When ScInAl4N6 (space group Cm) is calculated with DFT (PBEsol), the conventional cell volume (24 atoms) is 284.5 Å³. When monoclinic PtNi2Co6Ti3 (space group C2/m) is calculated with DFT (PBEsol), the unit-cell volume is 279.1 Å³ and the number of atoms in the cell is 24. We ran r2SCAN meta-GGA on Hf3ZrPt4Al2Bi2 (space group C2) and found that its unit cell volume is 507.5 Å³ and its number of formula units Z is 2. When monoclinic Al2Be2Sm4O11 (space group C2) is calculated with r2SCAN meta-GGA, the unit cell volume (38 atoms) is 405.5 Å³ and the volume per atom is 10.67 Å³. When monoclinic Ga5As3Te3 (space group Cm) is calculated with DFT (PBE), the volume of the conventional unit cell (Z = 2) is 601.7 Å³ and the volume per atom is 27.35 Å³. We ran r2SCAN meta-GGA on tetragonal InNa2BO4 (space group I-4) and found that its cell volume is 188.9 Å³ and its number of atoms in the cell is 16. When MnCo2Al (space group Fm-3m) is calculated with AM05, the cell volume (16 atoms) is 177.5 Å³. We ran r2SCAN meta-GGA on tetragonal NbZr2H6 (space group I4/mmm) and found that its unit cell volume is 157.0 Å³, its number of atoms in the cell is 18 and its volume per atom is 8.720 Å³. When rhombohedral chromium diboride (space group R-3m) is calculated with r2SCAN meta-GGA, the unit-cell volume (hexagonal axes, Z = 6) is 139.8 Å³ and the volume per atom is 7.768 Å³. When orthorhombic La4Cu2O8SSe2 (space group Ccce) is calculated with r2SCAN meta-GGA, the volume of the unit cell is 1087 Å³, the number of formula units Z is 4 and the volume per atom is 15.99 Å³. When AgMnF4 (space group R-3) is calculated with DFT (PBE), the cell volume (hexagonal axes) is 839.7 Å³ and the number of formula units Z is 9. We ran r2SCAN meta-GGA on monoclinic scandium oxyorthosilicate (space group C2/c) and found that its conventional cell volume (96 atoms) is 1158 Å³. We ran r2SCAN meta-GGA on orthorhombic PtNb5 (space group Cmmm) and found that its unit cell volume is 208.9 Å³ and its number of formula units Z is 2. When orthorhombic cerium tritelluride (space group Cmcm) is calculated with r2SCAN+rVV10, the unit cell volume is 503.7 Å³ and the number of atoms in the cell is 16. When orthorhombic MoWSe4 (space group Pmmn) is calculated with PET-OMat-S+D3(BJ) (machine-learned potential), the volume of the conventional unit cell is 238.6 Å³, the number of formula units Z is 2 and the volume per atom is 19.88 Å³. When monoclinic Al4Ni3 (space group C2/m) is calculated with DFT (PBEsol), the unit-cell volume is 196.1 Å³, the number of atoms in the cell is 14 and the volume per atom is 14.01 Å³. When monoclinic ordered Ga0.5Al0.5Cl2 (space group P21/c) is calculated with DFT (PBEsol), the volume of the unit cell is 634.5 Å³ and the number of atoms in the cell is 24. When hexagonal Ta6Hf2N9 (space group P-6m2) is calculated with r2SCAN meta-GGA, the unit cell volume (17 atoms) is 198.6 Å³. We ran r2SCAN+D3(BJ) on trigonal Pt5SSe8Te (space group P3m1) and found that its cell volume is 315.7 Å³, its number of formula units Z is 1 and its volume per atom is 21.05 Å³. We ran r2SCAN meta-GGA on monoclinic AmCs2O2F4 (space group C2/m) and found that its unit cell volume (Z = 2) is 362.3 Å³. When cubic InCu2Hf (space group Fm-3m) is calculated with DFT (PBEsol), the cell volume is 251.4 Å³ and the number of formula units Z is 4. We ran PET-OMAD-S+D3(BJ) (machine-learned potential) on orthorhombic ordered KBr0.25Cl0.75 (space group Imm2) and found that its volume of the unit cell is 592.5 Å³ and its number of atoms in the cell is 16. When orthorhombic Zn3HgMgS5 (space group Imm2) is calculated with PET-MAD-S 1.6 (machine-learned potential), the unit cell volume (20 atoms) is 427.6 Å³. When orthorhombic Pd3MoTi2Ge3 (space group Amm2) is calculated with PET-OMAD-S (machine-learned potential), the unit cell volume (Z = 2) is 271.8 Å³.